Computed values

| compound | space group | theory | result |
|---|---|---|---|
| BiCuOTe | P4/nmm | DFT-PBE | unit cell volume 160.5 Å³; number of formula units Z 2 |
| B2 AlPd | Pm-3m | LAK | cell volume 29.55 Å³; number of atoms in the cell 2 |
| WCr6Ba4O16 | Fmm2 | PBE+U | volume of the unit cell (Z = 4) 2111 Å³ |
| Cu3ZrGe2 | C2/m | DFT (r2SCAN) | unit cell volume 356.2 Å³; number of formula units Z 4 |
| PtNiCa2N | P4/mmm | DFT-PBEsol | unit cell volume 84.47 Å³; number of formula units Z 1 |
| ThBa3Se7 | Imm2 | DFT (r2SCAN) | unit-cell volume 707.5 Å³; number of atoms in the cell 22 |
| InAgBaSe3 | Cmcm | r2SCAN+rVV10 | unit cell volume 621.1 Å³; number of formula units Z 4 |
| Pb2CGe | P-4m2 | PET-OMAD-S (machine-learned potential) | volume of the unit cell 195.2 Å³; number of formula units Z 2 |
| Cd3BPO7 | Cm | SevenNet-l3i5 (machine-learned potential) | volume of the conventional unit cell (Z = 4) 661.1 Å³ |
| Mg3Hf2Zr | P-3m1 | DFT-PBEsol | cell volume 265.8 Å³; number of formula units Z 2; volume per atom 22.15 Å³ |
| AgCNTe | Cm | PET-MAD-S 1.6 (machine-learned potential) | unit cell volume (8 atoms) 236.0 Å³ |
| BiTeS2 | C2 | PET-OMat-S+D3(BJ) (machine-learned potential) | unit cell volume (Z = 4) 451.5 Å³; volume per atom 28.22 Å³ |
| C8H12O2 | P-1 | r2SCAN+rVV10 | cell volume V 347.6 Å³; number of atoms in the cell 44 |
| NbRhPtZn | I-4m2 | r2SCAN+SOC | cell volume V 119.1 Å³; number of formula units Z 2; volume per atom 14.88 Å³ |
| Mg2Zn4S3Te3 | P3m1 | DFT-PBEsol | volume of the conventional unit cell 296.8 Å³; number of formula units Z 1 |
| AuRhWV | Pmmm | DFT-PBEsol | unit-cell volume 57.97 Å³; number of formula units Z 1 |
| Ge2Al2O5 | P-3m1 | rVV10 | cell volume V (Z = 1) 103.1 Å³ |
| Au3Ba2YO6 | P4/mmm | DFT (r2SCAN) | cell volume V (12 atoms) 211.3 Å³ |
| RbK2P | Fm-3m | DFT-PBEsol | unit cell volume (Z = 4) 499.2 Å³ |
| NbF5 | C2/m | r2SCAN-L | conventional cell volume (Z = 8) 695.0 Å³; volume per atom 14.48 Å³ |
| ordered Sn0.25Si0.75O2 | C2/m | DFT-PBE | unit cell volume 217.6 Å³; number of atoms in the cell 24 |
| Ba2CuAs2O8 | C2/m | r2SCAN+U | volume of the conventional unit cell (26 atoms) 448.8 Å³ |
| Fe3Zn | Fm-3m | MACE-MPA-0 (machine-learned potential) | volume of the conventional unit cell (Z = 4) 196.1 Å³; volume per atom 12.26 Å³ |
| Bi | Im-3m | PET-MAD-S 1.6 (machine-learned potential) | unit-cell volume (2 atoms) 61.98 Å³ |